Computed values

C14H12N2O3 in P-1 was studied in r²SCAN+rVV10, where its average Bader volume of C equals 9.4 Å3, its average Bader volume of H equals 5.4 Å3, its average Bader volume of O equals 15.9 Å3 and its average Bader volume of N equals 14.0 Å3.